{"compound": "Cr(HF2)3", "space_group": "R-3", "method": "r²SCAN+U+rVV10", "remark": "the magnetic order is undecided", "magnetic moment per formula unit [μB]": 3.0}
{"compound": "Mg-Pt compound Mg2Pt", "space_group": "Pnma", "method": "r2SCAN", "total spin moment [μB/formula unit]": 0.00}
{"compound": "SrSeF", "space_group": "C2/m", "method": "r²SCAN+U", "magnetic moment [μB per formula unit]": 0.00}
{"compound": "Nb3Se2", "space_group": "I4/mmm", "method": "rev-vdW-DF2", "magnetic moment [μB per formula unit]": 0.00}
{"compound": "SrMgTiO4", "space_group": "P4mm", "method": "r2SCAN", "magnetic moment [μB per formula unit]": 0.00}
{"compound": "NiTe", "space_group": "R3m", "method": "r²SCAN+rVV10", "total magnetic moment per formula unit [μB]": 0.00}
{"compound": "CsDyRu4Ge2As2", "space_group": "P4/mmm", "method": "r2SCAN", "remark": "4f moments left out", "net magnetic moment [μB per formula unit]": 0.00}
{"compound": "Mn2Ge", "space_group": "Fmmm", "method": "optPBE-vdW", "remark": "other calculations of this phase find no net moment", "total magnetic moment [μB/formula unit]": 5.23}